tetragonal Al3Co4Ge [P4/mmm, no. 123], -1% (001) biaxial strain by GGA-PBEsol -> magnetization M 0.15 μB per atom
RbAg3Al2 [Cmcm] by r²SCAN -> magnetization M 0.00 μB per atom
orthorhombic Sn3Ti2O10 [Cmm2, no. 35] by HSE -> magnetization M 0.00 μB per atom
CrP4 [C2/c] by BLYP (remark: in its own antiferromagnetic order) -> magnetization M 0.00 μB per atom
triclinic V7P6O24 [P-1, no. 2] by r2SCAN+U -> magnetization M 0.00 μB per atom
KCaCrO4F [Pna21] by r²SCAN -> magnetization M 0.00 μB per atom
orthorhombic V2Fe2O7 [Fdd2, no. 43] by r2SCAN+U -> magnetization M 0.00 μB per atom
ScSi [Immm] by r²SCAN -> magnetization M 0.00 μB per atom